Calculated properties

monoclinic As4 Ra2 Rb4 Sn1 in Cc was studied in r2SCAN+rVV10, where its volume of the conventional unit cell (44 atoms) equals 1666 Å³. trigonal Re1 S8 Sn2 W1 in P3m1 was studied in LDA, where its volume of the conventional unit cell equals 226.6 Å³ and its number of atoms in the cell equals 12. Within r2SCAN, triclinic As4 Ba2 Mo1 Sn1 in P1 is found to have a volume of the conventional unit cell (Z = 2) of 448.8 Å³ and a volume per atom of 28.05 Å³. Within r2SCAN, TbMgCo4 in F-43m is found to have a volume of the conventional unit cell of 345.1 Å³ and a number of formula units Z of 4. BaY2CuO5 in Pnma was studied in r2SCAN, where its volume of the conventional unit cell equals 492.5 Å³ and its number of atoms in the cell equals 36. Within rVV10, orthorhombic Li1 O3 Ta1 in Cmcm is found to have a volume of the conventional unit cell (20 atoms) of 283.6 Å³ and a volume per atom of 14.18 Å³. Si-III was studied in PBE, where its volume of the conventional unit cell equals 296.2 Å³ and its number of atoms in the cell equals 16. Within r2SCAN, HfZrSiN4 in Imma is found to have a volume of the conventional unit cell of 326.5 Å³, a number of formula units Z of 4 and a volume per atom of 11.66 Å³. ZnGeSe2 in R3m was studied in r2SCAN+rVV10, where its volume of the conventional unit cell (hexagonal axes, 12 atoms) equals 283.6 Å³. Ba2Zn3As2O2 in I4/mmm was studied in PET-OMat-S (machine-learned potential), where its volume of the conventional unit cell (Z = 2) equals 358.8 Å³. Within optB86b-vdW, hexagonal Rh1 Te1 Y1 in P6₃mc is found to have a volume of the conventional unit cell of 129.4 Å³ and a number of atoms in the cell of 6. trigonal C1 Pb1 Sn1 Ta1 in P3m1 was studied in PET-OMat-S (machine-learned potential), where its volume of the conventional unit cell (Z = 1) equals 86.36 Å³ and its volume per atom equals 21.59 Å³. cubic Sc3 Te4 in I4̄3d was studied in LDA, where its volume of the conventional unit cell equals 670.8 Å³ and its number of formula units Z equals 4. rhombohedral Ag3 Au1 Se2 in R32 was studied in r2SCAN+D4, where its volume of the conventional unit cell (hexagonal axes) equals 455.2 Å³, its number of atoms in the cell equals 18 and its volume per atom equals 25.29 Å³. orthorhombic Sn1 Te1 in Cmc2₁ was studied in LDA, where its volume of the conventional unit cell equals 242.9 Å³, its number of atoms in the cell equals 8 and its volume per atom equals 30.37 Å³. NaFe(PO4)F in C2/c was studied in r2SCAN+U, where its volume of the conventional unit cell (32 atoms) equals 362.9 Å³ and its volume per atom equals 11.34 Å³.